Q: What does r²SCAN+U give for orthorhombic CoLaSr₂O₅ in Fmmm?
A: The E_form is -2.8 eV atom⁻¹.

Task: estimate the HSE06 result for monoclinic Cu₅Se₄O₁₂Cl₂ in P2₁/c.
Answer: theoretical E_gap 3.4 eV

Task: estimate the r²SCAN result for tetragonal CoFeScB₂ in I4̄m2.
Answer: 3d-projected electron count per Sc site in the occupied bands 1.9, occupied Sc 3d band centre relative to EF -2.98 eV, 3d-projected electron count per Fe site in the occupied bands 6.7, occupied Fe 3d band centre relative to EF -3.06 eV, 3d-projected electron count per Co site in the occupied bands 7.8 and occupied Co 3d band centre relative to EF -2.49 eV

Q: What does r²SCAN+rVV10 give for monoclinic ULa₂Rb₂Se₆ in C2/m?
A: The atomic volume is 36 Å3/atom.

Q: What does r²SCAN + spin-orbit coupling give for holes in orthorhombic TaAg₃Te₂Se₂ in Cmm2?
A: The S (600 K, doping 1e+18 cm⁻³) is 528 uV/K, the S (600 K, doping 1e+19 cm⁻³) is 334 uV/K, the S (600 K, doping 1e+20 cm⁻³) is 173 uV/K and the S (600 K, doping 1e+21 cm⁻³) is 87 uV/K.

Task: estimate the r²SCAN result for a (2 0 1̄) slab of monoclinic GaCo₂Fe₈ in C2/m.
Answer: surface formation energy 2.3 J/m^2

Task: estimate the r²SCAN+U, scaled to measurement result for BaSrCaSeO6 in F-43m.
Answer: Mn²⁺ emission energy (r2SCAN+U) 2.35 eV

Q: What does PBEsol give for SnPbSi in Imm2?
A: The softest optical mode frequency at q = 0 (negative if unstable) is 14.57 cm⁻¹.

Task: estimate the r²SCAN+rVV10 result for hexagonal PtSrSb in P6̄m2.
Answer: nearest-neighbour bond length d(Pt–Sb) 2.60 angstrom, nearest-neighbour bond length d(Sr–Sb) 3.43 angstrom and nearest-neighbour bond length d(Sr–Pt) 3.44 angstrom

Task: estimate the r²SCAN result for tetragonal FeLa₂BaS₅ in I4/mcm.
Answer: G-modulus 35.8 GPa, modulus of elasticity in tension 90.1 GPa, Poisson's coefficient ν 0.26, density ρ 4.83 g/cm³, inverse volume compressibility 62.1 GPa and Ranganathan–Ostoja-Starzewski anisotropy index 0.03

Q: What does r²SCAN+rVV10 give for amorphous Si66Zr19La15 oxynitride with 35% N (remark: a learned potential made the glass)?
A: The minimum thermal conductivity κ_min at 300 K from the Cahill model is 1.1 W m-1 K-1, the high-T Cahill-Watson-Pohl minimum thermal conductivity is 1.3 W m-1 K-1, the longitudinal sound speed cL is 6.17 km/s and the transverse sound velocity vt is 3.43 km/s.

Task: estimate the r²SCAN result for K4CaU3O12 in Im-3m.
Answer: G-modulus 55.2 GPa, modulus of elasticity in tension 141 GPa, Poisson's coefficient ν 0.28, density ρ 5.75 g/cm³, inverse volume compressibility 106 GPa and Ranganathan–Ostoja-Starzewski anisotropy index 0.76

Q: What does r²SCAN+rVV10 give for AlF₃(011̄2) grown on RbI(110)?
A: The work per unit area to separate the interface into two free surfaces is 0.45 J/m^2, the smallest cross-interface atomic separation is 2.80 angstrom and the interfacial dipole is 2.09 eV.

Q: What does HSE06 give for Al_B in orthorhombic MgCaB₁₄ in Imma (16j site at (0.16, 0.06, 0.84))?
A: The (0/+) defect level above the top of the valence band is 0.34 eV and the (0/+) defect level below the bottom of the conduction band is 1.43 eV.

Q: What does HSE06 give for monoclinic Pb₃S₂Se in C2/c?
A: The theoretical direct band gap is 0.861 eV.

Task: estimate the r²SCAN + spin-orbit coupling result for orthorhombic SnZrO₄ in Cmmm.
Answer: r2SCAN+SOC band gap 2.84 eV

Task: estimate the HSE06 result for K2Mo3O10 in C2/c.
Answer: high-frequency dielectric constant 3.03, index of refraction (n) 1.74, optical anisotropy Δn 0.076, reflectivity below the band gap 0.073 and electronic polarisability 23.5 Å³ per formula unit

Task: estimate the HISS result for monoclinic LuAsS₂ in Cm.
Answer: theoretical direct band gap 2.206 eV

Task: estimate the HSE06 result for monoclinic ScCeK₂Se₄ in P2/m.
Answer: theoretical E_gap 2.5 eV

Q: What does r²SCAN give for Ca2LaInN in P4/mmm?
A: The E_form is -0.9 eV atom⁻¹.

Task: estimate the r²SCAN+DMFT at 600 K with a fixed double counting result for Mn8Ge in Fmmm.
Answer: relative resistivity variation (assumed scattering rate 1/τ → 0.1/τ) 2 %, paramagnetic-state power factor at 600 K from dynamical mean-field theory 0.0 μW/(cm K²) and electronic thermal conductivity κe in the paramagnetic state at 600 K from DMFT 9.0 W m-1 K-1

Q: What does PET-MAD-S 1.6 (machine-learned potential) give for trigonal WPbCaO₆ in P312?
A: The softest optical mode frequency at q = 0 (negative if unstable) is -25.64 cm⁻¹.

Task: estimate the HSE06 + spin-orbit coupling result for negative charge carriers (e⁻) in rhombohedral SnLi₈O₆ in R3̄.
Answer: S (300 K, doping 1e+18 cm⁻³) -428 uV/K, S (300 K, doping 1e+19 cm⁻³) -235 uV/K and S (300 K, doping 1e+20 cm⁻³) -81 uV/K

Q: What does r²SCAN give for a (0001) slab of Fe₇Ta₆ mu phase (Ta-terminated, with 3 Fe beneath)?
A: The electron work function is 3.5 eV.